DFT results

[PET-MAD-S 1.6 (machine-learned potential)] La3Pt2Ge2 (Immm): conventional cell volume = 354.0 Å³, number of formula units Z = 2